DFT results

With r²SCAN, we obtain for zinc tantalum oxide (Zn$_{3}$Ta$_{2}$O$_{8}$) [C2/c] an average volume of zinc atoms by Bader partitioning of 10.6 Å^3, an average volume of tantalum atoms by Bader partitioning of 9.2 Å^3 and an average volume of oxygen atoms by Bader partitioning of 13.6 Å^3. With HSE06 with spin–orbit coupling, we obtain for electrons in Pd3P2Se6S2 [P-3m1] a highest power factor normalised by the relaxation time at room temperature with a Seebeck coefficient of magnitude no less than 100 microvolts per K of 6.1 ×10¹⁰ W/(m K² s) and a highest power factor normalised by the relaxation time at 600 K with a Seebeck coefficient of magnitude no less than 100 microvolts per K of 18 ×10¹⁰ W/(m K² s). Calculations on Mg$_{2}$Ga$_{3}$ intermetallic [P4/mbm] with r²SCAN yield a σ$_{abs}$/V for a small spherical nanoparticle in water at λ = 400–700 nm of 6.5 μm²/μm³ and a σ$_{abs}$/V for a small spherical nanoparticle in water at λ = 700–1350 nm of 5.6 μm²/μm³. With r²SCAN+rVV10, we obtain for ZrSnF6 [P2/c] an average partial charge on zirconium by Bader partitioning of 2.90 e, an average partial charge on tin by Bader partitioning of 1.69 e and an average partial charge on fluorine by Bader partitioning of -0.77 e. With r²SCAN+D3(BJ)-ATM, we obtain for C$_{6}$H$_{10}$Cl$_{4}$N$_{4}$Sn [P-1] (pressurized to 2 GPa) a calculated minimum direct band gap of 1.710 eV. With r²SCAN+rVV10, we obtain for Tl$_{3}$GeTe$_{3}$ [P-1] a D$_{calc}$ of 7.51 g/cm^3, an E$_{hull}$ (compound itself excluded from the hull) of -14 meV/atom and an atomisation energy per atom of 2.95 eV atom⁻¹. Experimentally, it has a density of 7.61 g/cm³ (experimental density). With PBE0, we obtain for fluorine (F) [Fmmm] (pressurized to 4 GPa) a calculated bandgap of 6.21 eV. With r²SCAN with HSE06 band edges, we obtain for crystalline RuTa on amorphous HfO2 (remark: a learned potential made the glass; doubtful) a Φ$_{Bp}$ of 3.915 eV. With GGA-PBEsol, we obtain for lithium hexafluorostannate (Li$_{2}$SnF$_{6}$) [P321] (+2% equibiaxial strain in (10-10), other strain components zero) a strain-induced change in total energy of 2.283 meV/atom and a ⟨σ$_{∥}$⟩ (tension positive) of 1.484 GPa. Calculations on free carriers (electrons) in 413 MAX phase AlTi$_{4}$N$_{3}$ with r²SCAN with spin–orbit coupling (remark: The undoped crystal's own electrons and holes change the coefficient by 10 μV/K or more up to 10²¹ per cm³ at 300 K, up to 10²¹ at 600 K and up to 10²¹ at 900 K, and the second set's often at heavier doping and lower temperature too. Those values hang on the overlap, and on giving electrons and holes the same relaxation time. r2SCAN can close a real gap. HSE06 gives these bands no gap) yield a 300 K Seebeck coefficient when doped to 1e+20 carriers per cubic centimeter of -11 μV K⁻¹ and a 300 K Seebeck coefficient when doped to 1e+21 carriers per cubic centimeter of -41 μV K⁻¹. With r²SCAN, we obtain for the (100) face of ordered GeSe$_{0.75}$S$_{0.25}$ [Pmn2$_{1}$] (outermost layer Ge$_{2}$Se$_{2}$, subsurface Ge$_{2}$SeS, from the bulk band edges) a surface electron affinity χ of 3.67 eV. With r²SCAN, we obtain for TaGa intermetallic [Cmcm] a D$_{calc}$ of 12.87 g/cm^3, an average nearest-neighbour interatomic distance of 2.518 angstrom, a cell length a of 3.497 angstrom, a unit cell dimension b of 9.898 angstrom, a lattice parameter c of 3.738 angstrom and an average distance from the Ga site to its 2 nearest neighbors of 2.419 angstrom. Calculations on ordered RuSb$_{0.5}$As$_{1.5}$ [Pm] with r²SCAN with spin–orbit coupling (remark: The undoped crystal's own electrons and holes change the coefficient by 10 μV/K or more up to 10¹⁹ per cm³ at 600 K and up to 10²⁰ at 900 K, and the second set's often at heavier doping and lower temperature too. Those values hang on the gap, and on giving electrons and holes the same relaxation time. r2SCAN usually makes a gap too narrow. HSE06 gives these bands a gap of 0.64 eV) yield a thermoelectric power of the undoped crystal along its least conducting principal axis at room temperature of 306 μV K⁻¹, a thermoelectric power of the undoped crystal along its least conducting principal axis at 600 K of 172 μV K⁻¹ and a thermoelectric power of the undoped crystal along its least conducting principal axis at 900 K of 119 μV K⁻¹. With r²SCAN, we obtain for Ca$_{5}$As$_{4}$P$_{4}$ [C2/m] an electron effective mass m* of 0.51 mₑ. With r²SCAN+rVV10, we obtain for cesium thallium copper selenide (CsTlCu$_{2}$Se$_{2}$) [Cmcm] a number of electrons in occupied 5p states per Cs atom of 5.9, an occupied Cs 5p band centre relative to the VBM of -8.41 eV, a number of electrons in occupied 6s states per Tl atom of 1.9, an occupied Tl 6s band centre relative to the VBM of -5.05 eV, a number of electrons in occupied 6p states per Tl atom of 1.2 and a number of electrons in occupied 3d states per Cu atom of 9.7. Calculations on Co5In2Ni [R3m] with HSE yield an average DOS within approximately ±0.2 eV of the Fermi level of 0.241 states/eV per atom, a spin polarisation in the vicinity of the Fermi level of -20.54 % and a largest single-site spin moment (m$_{max}$) of 2.346 Bohr magnetons. With r²SCAN, we obtain for Dy$_{6}$IO$_{12}$ [R-3] an energy above the convex hull of 0.0 meV/atom, a D$_{calc}$ of 8.23 g/cm^3 and an energy of formation including the spin-orbit interaction of -3.190 eV atom⁻¹. Calculations on La2RhPtZn4 [Amm2] with r²SCAN yield an atomic volume of 19.9 Å³ per atom. Calculations on actinium vanadium oxide (AcVO$_{4}$) [I4$_{1}$/a] with r²SCAN yield an atomic volume of 14.4 Å³ per atom. With r²SCAN, we obtain for HfTa$_{3}$Cr$_{8}$ intermetallic [P3m1] a formation energy of 0.08 eV atom⁻¹. Calculations on In2Al2Te3S3 [Cm] with PBEsol+D3(BJ) (remark: doubtful: it includes the strain energy of another functional's geometry) yield a ΔH$_{mix}$ relative to InAlS$_{3}$ (C2/m) and InAlTe$_{3}$ (C2/m) of 26.40 meV/atom. Calculations on Nb2InC [R3m] with r²SCAN yield a Nb 4d contribution to N(E$_{F}$) in states per eV per Nb atom of 0.79, an In 5s contribution to N(E$_{F}$) in states per eV per In atom of 0.008, an In 5p contribution to N(E$_{F}$) in states per eV per In atom of 0.11 and a C 2p contribution to N(E$_{F}$) in states per eV per C atom of 0.057. Calculations on CoSO4 [Pmn21] with r²SCAN+U yield an electric field gradient (EFG) V$_{zz}$ at cobalt nuclei of 8.59 ×10²¹ V/m², an EFG asymmetry (Co) of 0.74, an abs(C$_{Q}$) for Co of 87.3 MHz, a highest Co NQR frequency of 17.6 MHz, an electric field gradient (EFG) V$_{zz}$ at sulfur nuclei of -2.68 ×10²¹ V/m² and an EFG asymmetry (S) of 0.04. Calculations on chromium manganese arsenide (CrMnAs$_{2}$) [Pmn2$_{1}$] with optB86b-vdW yield an average DOS within approximately ±0.4 eV of the Fermi level of 0.715 states/eV per atom, a spin polarisation in the vicinity of the Fermi level of -8.58 % and a largest single-site spin moment (m$_{max}$) of 2.060 Bohr magnetons. Calculations on the 193Ir Mössbauer spectrum of MgRhIrIn intermetallic [F-43m] with r²SCAN yield an Ir isomer shift relative to Ir metal of -1.03 mm/s and an Ir quadrupole splitting of 0.00 mm/s. Calculations on the Ga$_{0.8}$Ba$_{0.2}$O$_{1.4}$–4H-SiC interface with r²SCAN with hybrid band edges (remark: a learned potential made the glass; this method failed a lab check: barrier for electrons) yield a conduction-band offset ΔE$_{c}$ (Ga$_{0.8}$Ba$_{0.2}$O$_{1.4}$ relative to 4H-SiC) of -0.625 eV. With r²SCAN, we obtain for PdAu$_{6}$Zn$_{5}$ intermetallic [Cmmm] an elastic modulus c$_{44}$ of 32.0 GPa, an elastic modulus c$_{55}$ of 54.3 GPa and an elastic modulus c$_{66}$ of 12.8 GPa. With HSE03, we obtain for Mg$_{5}$Y intermetallic [P2/m] an atomic volume of 24.6 Å³ per atom. With r²SCAN, we obtain for the (011) face of strontium rhodium oxide (SrRh$_{2}$O$_{4}$) [Pmmn] (outermost layer a half-occupied layer of Rh, subsurface 2 O and Sr, from the bulk band edges) a surface electron affinity χ of 2.86 eV. With r²SCAN with spin–orbit coupling, we obtain for free carriers (electrons) in YCrO$_{4}$F [C2/m] a largest ratio of power factor to scattering time at room temperature of 5.7 ×10¹⁰ W/(m K² s), a largest ratio of power factor to scattering time at 600 K of 12 ×10¹⁰ W/(m K² s) and a largest ratio of power factor to scattering time at 900 K of 15 ×10¹⁰ W/(m K² s). Calculations on lead tantalum selenide (PbTaSe$_{2}$) [P-6m2] with r²SCAN yield a DOS-weighted average of E − E$_{F}$ over occupied Se 4p states of -3.72 eV. With r²SCAN, we obtain for scandium ruthenium gallium boride (Sc$_{2}$Ru$_{5}$GaB$_{2}$) [P4/mbm] a ρλ along the worst axis of 23.3 ×10⁻¹⁶ Ω m².